We ran r2SCAN on InTaS2 (space group No. 187) and found that its calculated Eg is 0.0 eV.
When the Ti3Se4 (1 1 0) surface (space group No. 12) (16.6 Å slab) is calculated with HSE06 (remark: doubtful: it includes the strain energy of another functional's geometry), the surface energy σ is 0.7 J m-2.
When NiPd3Pt12 (space group No. 123) is calculated with r2SCAN, the cohesive energy Ec is 5.37 eV per atom, the ρ_calc is 18.87 g/cm^3 and the formation energy per atom including spin-orbit coupling is -0.045 eV per atom.
We ran HSE06 on Bi6Cu3S10I (space group Pnma) and found that its calculated Eg is 1.4 eV.
We ran r2SCAN on BP (space group R-3m) and found that its phonon free energy Fph(50 K) is 101 meV atom⁻¹, its phonon free energy Fph(100 K) is 100 meV atom⁻¹, its phonon free energy Fph(200 K) is 97 meV atom⁻¹, its phonon free energy Fph(298 K) is 90 meV atom⁻¹, its phonon free energy Fph(600 K) is 37 meV atom⁻¹ and its phonon free energy Fph(1000 K) is -83 meV atom⁻¹.
We ran r2SCAN on YHfPt2 (space group No. 11) and found that its principal component of the electric field gradient at the yttrium site is -2.49 ×10²¹ V/m², its Y-site field-gradient asymmetry parameter is 0.07 and its Hf-site field-gradient asymmetry parameter is 0.03.
We ran r2SCAN on RbTlS2 (space group No. 187) and found that its formation energy from the elements is -0.7 eV per atom.
When U2Np3TaN6 (space group No. 12) is calculated with r2SCAN, the magnetisation μ0M is 0.61 T and the spin polarization at EF is 19 %.
When Ba2LaTaO6 (space group No. 14) is calculated with sX-LDA, the calculated Eg is 4.7 eV.
We ran r2SCAN+rVV10 on the HgCdTe2 (1 0 0) surface (space group No. 115) (terminated by a half-occupied layer of HgTe over CdTe) and found that its surface energy σ is 0.4 J m-2.
When Rb2CoMnSe4 (space group Fddd) is calculated with r2SCAN+rVV10, the magnetic moment is 0.0 μB/atom.
When NbW4Cr5 (space group P4/mmm) is calculated with PBEsol, the min. optical phonon freq. at Γ (imag. as negative) is 55.63 cm-1.
We ran r2SCAN on MgHgS2 (space group Cm) (remark: without LO-TO splitting) and found that its highest-frequency Γ mode without LO–TO splitting is 350 cm-1.
We ran optB88-vdW on SnSSe (space group P63mc) and found that its min. optical phonon freq. at Γ (imag. as negative) is 27.96 cm-1.
We ran PBEsol on CsAuICl (space group No. 8) and found that its atomic volume is 55 Å3/atom.
We ran HSE06 on Tl2HgSnS4 (space group No. 121) and found that its calculated Eg is 1.5 eV.
When RuAsP (space group Pmn21) is calculated with r2SCAN, the elastic modulus c44 is 160 GPa, the elastic modulus c55 is 89.7 GPa and the elastic modulus c66 is 167 GPa.
We ran r2SCAN on Nd2PdPtO5 (space group P42/m) and found that its atomic volume is 14 Å3/atom.
When SiCO4 (space group No. 20) is calculated with PBEsol, the hole eff. mass (directional harmonic avg.) is 1.932 m_e, the Voigt–Reuss–Hill shear modulus is 63.10 GPa, the VRH-averaged elastic modulus E is 135.3 GPa, the largest normal-mode wavenumber at the simulation cell's Brillouin-zone center is 1207 cm-1, the excess enthalpy over a mechanical mixture of P41212 SiO2 and P41212 CO2 is 13.66 meV atom⁻¹ and the Poisson's ratio (Voigt–Reuss–Hill average) is 0.072.
When a H–Ge defect pair (H_i–Ge_Si) in 4H-silicon carbide is calculated with HSE06, the E_bind for Ge_Si (q = 0) + H_i (q = +1) -> (Ge_Si–H_i) (q = +1) (energy cost of separating the pair) is 0.04 eV and the E_bind for Ge_Si (q = 0) + H_i (q = -1) -> (Ge_Si–H_i) (q = -1) (energy cost of separating the pair) is -0.03 eV.
We ran r2SCAN+SOC on holes in the valence band of Ti3O5(SeO3) (space group No. 1) and found that its maximum PF/τ at 300 K is 12 ×10¹⁰ W/(m K² s), its maximum PF/τ at 600 K is 16 ×10¹⁰ W/(m K² s) and its maximum PF/τ at 900 K is 17 ×10¹⁰ W/(m K² s).
When WO2 (tungsten dioxide) (space group No. 60) is calculated with r2SCAN+U, the shear modulus is 92 GPa and the Young's modulus E is 247 GPa.
We ran r2SCAN+rVV10 on KAs4O6I (space group No. 191) and found that its DOS effective mass md* of the conduction band is 1.1 m_e, its conduction-band effective DOS at 300 K is 2.9e+19 cm^-3, its CB1–CB2 separation is 0.00 eV, its effective mass (holes) is 0.92 m_e, its mdh* is 2.2 m_e and its effective density of states in the valence band at 300 K is 8.3e+19 cm^-3.
When Y8GeAs3Se4 (space group No. 166) is calculated with r2SCAN, the spectral width of the hyperbolic regime is 0.00 eV and the mean imaginary part of the interband dielectric function from 800 to 2500 nm is 0.82.